{"compound": "orthorhombic Ba3 Ga2 Pb2", "space_group": "Immm, orthorhombic", "method": "r²SCAN", "volume-normalised absorption cross-section of a small spherical particle in water over 400–700 nm [μm²/μm³]": 15, "volume-normalised absorption cross-section of a small spherical particle in water over 700–1350 nm [μm²/μm³]": 4.3}
{"compound": "Sr2Pt6AlB", "space_group": "R-3m", "method": "r²SCAN", "volume-normalised absorption cross-section of a small spherical particle in water over 400–700 nm [μm²/μm³]": 16, "volume-normalised absorption cross-section of a small spherical particle in water over 700–1350 nm [μm²/μm³]": 3.9}
{"compound": "orthorhombic Ag5 Sc6 Zn1", "space_group": "Cmmm, orthorhombic", "method": "r²SCAN", "volume-normalised absorption cross-section of a small spherical particle in water over 400–700 nm [μm²/μm³]": 26, "volume-normalised absorption cross-section of a small spherical particle in water over 700–1350 nm [μm²/μm³]": 11}
{"compound": "tetragonal Cr1 Mo14 Nb1", "space_group": "P4/mmm, tetragonal", "method": "r²SCAN", "volume-normalised absorption cross-section of a small spherical particle in water over 400–700 nm [μm²/μm³]": 9.3, "volume-normalised absorption cross-section of a small spherical particle in water over 700–1350 nm [μm²/μm³]": 4.2}
{"compound": "Ca2ZnSn", "space_group": "Fm-3m", "method": "r²SCAN", "volume-normalised absorption cross-section of a small spherical particle in water over 400–700 nm [μm²/μm³]": 20, "volume-normalised absorption cross-section of a small spherical particle in water over 700–1350 nm [μm²/μm³]": 4.9}
{"compound": "rhombohedral Mo1 V4", "space_group": "R-3m, rhombohedral", "method": "r²SCAN", "volume-normalised absorption cross-section of a small spherical particle in water over 400–700 nm [μm²/μm³]": 10, "volume-normalised absorption cross-section of a small spherical particle in water over 700–1350 nm [μm²/μm³]": 4.6}
{"compound": "orthorhombic Au1 Pd4 Te1", "space_group": "Cmmm, orthorhombic", "method": "r²SCAN", "volume-normalised absorption cross-section of a small spherical particle in water over 400–700 nm [μm²/μm³]": 20, "volume-normalised absorption cross-section of a small spherical particle in water over 700–1350 nm [μm²/μm³]": 4.3}
{"compound": "tetragonal Bi1 Ca1 La1", "space_group": "I4/mmm, tetragonal", "method": "r2SCAN+rVV10", "volume-normalised absorption cross-section of a small spherical particle in water over 400–700 nm [μm²/μm³]": 12, "volume-normalised absorption cross-section of a small spherical particle in water over 700–1350 nm [μm²/μm³]": 9.5}
{"compound": "LaNiPO", "space_group": "P4/nmm", "method": "r²SCAN", "volume-normalised absorption cross-section of a small spherical particle in water over 400–700 nm [μm²/μm³]": 16, "volume-normalised absorption cross-section of a small spherical particle in water over 700–1350 nm [μm²/μm³]": 11}
{"compound": "tetragonal Hf1 Nb1 Ru2", "space_group": "P4/mmm, tetragonal", "method": "r²SCAN", "volume-normalised absorption cross-section of a small spherical particle in water over 400–700 nm [μm²/μm³]": 8.6, "volume-normalised absorption cross-section of a small spherical particle in water over 700–1350 nm [μm²/μm³]": 5.2}
{"compound": "tetragonal Ba2 Pd3 Sb4 Sn1", "space_group": "P-4m2, tetragonal", "method": "r2SCAN+rVV10", "volume-normalised absorption cross-section of a small spherical particle in water over 400–700 nm [μm²/μm³]": 19, "volume-normalised absorption cross-section of a small spherical particle in water over 700–1350 nm [μm²/μm³]": 7.7}
{"compound": "tetragonal Ba3 Bi2 O7", "space_group": "I4/mmm, tetragonal", "method": "r²SCAN", "volume-normalised absorption cross-section of a small spherical particle in water over 400–700 nm [μm²/μm³]": 3.3, "volume-normalised absorption cross-section of a small spherical particle in water over 700–1350 nm [μm²/μm³]": 28}